DFT results

With DFT-PBEsol, we obtain for WPt₃In₂ (space group P4/mmm) (using the WNi₃In₂ cell parameters) a lowest optical phonon at the zone centre (negative if imaginary) of 81.89 cm⁻¹.

Calculations on MnSn₂S₄ (space group Imma) with DFT-r2SCAN yield a magnetisation of 0.32 T and a spin polarisation at Fermi level of 29 %.

With DFT-r2SCAN, we obtain for Ti₂Ru₃Al (space group P4/mmm) ((001) in-plane biaxial strain of +3.6%) a strain normal to the (001) plane of -1.988 %.

With DFT-r2SCAN, we obtain for La₂RhZn₃Ga₄ (space group P-4m2) a plasma frequency of 4.23 eV, a rms Fermi velocity of 5.07 ×10⁵ m/s, a resistivity times mean free path of 15.2 ×10⁻¹⁶ Ω m², a lowest plasma frequency of 3.75 eV, a highest plasma frequency of 4.45 eV and a resistivity times mean free path along best axis of 13.7 ×10⁻¹⁶ Ω m².

Calculations on Pd₄Ga (space group Cmmm) with DFT-r2SCAN yield a density of states within about 0.2 eV of the Fermi level of 0.484 states/eV per atom.

With r2SCAN+U, we obtain for MnSc₆O₁₂ (space group R-3) an electrons per atom (filled shells, Mn 3d) of 4.8, a band centre from the valence band top (filled shells, Mn 3d) of -3.37 eV, an electrons per atom (filled shells, Sc 3d) of 1.2, a band centre from the valence band top (filled shells, Sc 3d) of -2.52 eV, an electrons per atom (filled shells, O 2p) of 4.9 and a band centre from the valence band top (filled shells, O 2p) of -2.10 eV.

With DFT-r2SCAN, we obtain for KLi₂BO₃ (space group Pnma) a mean Bader basin volume (K) of 19.5 Å³, a mean Bader basin volume (Li) of 3.0 Å³, a mean Bader basin volume (B) of 1.7 Å³ and a mean Bader basin volume (O) of 18.0 Å³.

With DFT-r2SCAN, we obtain for Mo₃ReBe₈ (space group P3m1) an interband ε2 (0.5 eV) of 69, an interband ε2 (0.75 eV) of 36, an interband ε2 (1 eV) of 33, an interband ε2 (1.25 eV) of 42, an interband ε2 (1.5 eV) of 30 and an interband ε2 (2 eV) of 32.

With r2SCAN+U, we obtain for CsCe(CO₃)₂ (space group C2/c) an electron density of states mass of 23 m_e, an effective density of conduction states at 300 K of 2.7e+21 per cm³, a distance to the next conduction band of its spin of 0.00 eV, a distance to the conduction bottom of the other spin of 0.72 eV, a hole density of states mass of 30 m_e and an effective density of valence states at 300 K of 4.2e+21 per cm³.

With r2SCAN + SOC, we obtain for holes in Zn2SeS (space group P-4m2) a Seebeck coefficient at 300 K (doping 1e+18 per cm³) of 493 μV/K, a Seebeck coefficient at 300 K (doping 1e+19 per cm³) of 304 μV/K, a Seebeck coefficient at 300 K (doping 1e+20 per cm³) of 149 μV/K and a Seebeck coefficient at 300 K (doping 1e+21 per cm³) of 57 μV/K.

With r2SCAN+rVV10, we obtain for Mg₅O₄(OH)₂ (space group P-3m1) an electron mass (in the ab plane) of 0.51 m_e and an electron mass (along c) of 0.82 m_e.

Calculations on Ti2TaCo3 (space group P4/mmm) with DFT-r2SCAN yield a field gradient Vzz (Ti) of -0.40 ×10²¹ V/m², a field gradient's asymmetry (Ti) of 0.00, a quadrupole coupling size (Ti) of 2.41 MHz, a highest NQR line (Ti) of 0.516 MHz, a field gradient Vzz (Ta) of 4.33 ×10²¹ V/m² and a field gradient's asymmetry (Ta) of 0.00.

With DFT-r2SCAN, we obtain for CoAsTe (space group Pmn21) (on the lattice of IrAsTe) a mean distance to the nearest neighbour of 2.521 Å and a mean distance from the Co site to its 6 nearest neighbours of 2.562 Å.

With r2SCAN with HSE06 band edges, we obtain for lithium incorporated on the calcium sublattice (Li_Ca) in CaTiTeO₆ (space group P312) a unpaired electrons (charge +2) of 1, a unpaired electrons (charge +1) of 0.00, a unpaired electrons (charge 0) of 1 and a unpaired electrons (charge -1) of 0.00.

With DFT-HSE06, we obtain for Pb₂Lu₂O₇ (space group Fd-3m) a theoretical least direct gap of 2.22 eV and a theoretical band gap with spin-orbit coupling of 2.17 eV.

With WC, we obtain for ordered Hf₀.₅Ti₂.₅Ga₂ (space group P4/m) a density of states within about 0.2 eV of the Fermi level of 1.119 states/eV per atom.